DFT results

With r²SCAN, we obtain for Mg2SeTe (space group R3m) a unit cell volume (hexagonal axes, 12 atoms) of 357.4 Å³ and a volume per atom of 29.79 Å³.
With MACE-MPA-0 (machine-learned potential), we obtain for In2GaSb3 (space group Imm2) a unit cell volume (12 atoms) of 406.4 Å³.
With r2SCAN+rVV10, we obtain for BaCa2(O2)3 (space group C2/c) a unit cell volume of 495.7 Å³ and a number of formula units Z of 4.
With r2SCAN+rVV10, we obtain for Ce2TeS2 (space group P-3m1) a unit cell volume (5 atoms) of 145.9 Å³.
Calculations on Pb2SnHgSe4 (space group P2/m) with MACE-MPA-0 (machine-learned potential) yield a unit cell volume of 222.7 Å³, a number of atoms in the cell of 8 and a volume per atom of 27.84 Å³.
With PET-OMat-S (machine-learned potential), we obtain for CuAu-type NaBi a unit cell volume of 58.48 Å³ and a number of formula units Z of 1.
With PET-OMat-S (machine-learned potential), we obtain for Mg3Y3PtSi2 (space group P-62m) a unit cell volume of 192.6 Å³ and a number of formula units Z of 1.
Calculations on CH4N2Te (space group Pnma) with HSE06+D3 yield a unit cell volume of 451.5 Å³ and a number of atoms in the cell of 32.
With r²SCAN, we obtain for Tl2PbGeBr6 (space group R3) a unit cell volume (hexagonal axes, Z = 3) of 1100 Å³.
With r²SCAN, we obtain for Ti3NbC (space group Pm-3m) a unit cell volume (Z = 1) of 75.21 Å³.
Calculations on Co2BPSe6 (space group P-31m) with r2SCAN+rVV10 yield a unit cell volume (20 atoms) of 354.8 Å³ and a volume per atom of 17.74 Å³.
With r²SCAN, we obtain for K2TlPu3O12 (space group R-3m) a unit cell volume (hexagonal axes) of 936.4 Å³ and a number of atoms in the cell of 54.
With r²SCAN, we obtain for Cs2RbGdF6 (space group Fm-3m) a unit cell volume (Z = 4) of 922.4 Å³ and a volume per atom of 23.06 Å³.
Calculations on Co2ZrGe2 (space group I4/mmm) with MACE-MPA-0 (machine-learned potential) yield a unit cell volume of 146.6 Å³, a number of formula units Z of 2 and a volume per atom of 14.66 Å³.
With r²SCAN, we obtain for DyAuIn2 (space group Cmcm) a unit cell volume (16 atoms) of 363.8 Å³.
With GGA-PBEsol, we obtain for Y2RuPtZn (space group Imm2) a unit cell volume of 196.3 Å³, a number of formula units Z of 2 and a volume per atom of 19.63 Å³.